Computed values

[HSE06] Sr2Te7O16 (C2): unit cell volume (Z = 2) = 860.5 Å³
[r2SCAN+rVV10] Sn5Se6 (C2/m): unit cell volume (Z = 2) = 608.7 Å³
[RPBE] Mg3ZnO4 (Pm-3m): unit cell volume = 81.35 Å³, number of atoms in the cell = 8
[r2SCAN] MgAu5Sb (P4/mmm): unit cell volume = 137.4 Å³, number of atoms in the cell = 7